Computed values

Crystal & System & Functional & Defect formation energy at the valence band maximum (q = +1) [eV] & Defect formation energy at the valence band maximum (q = 0) [eV] & Defect formation energy at the valence band maximum (q = -1) [eV] \\
\hline
ilmenite-type TiMgO$_3$ & $\mathrm{H_{i}}$, growth conditions most conducive to defect formation & r2SCAN with HSE06 band edges & -2.20 & 1.94 & 6.31 \\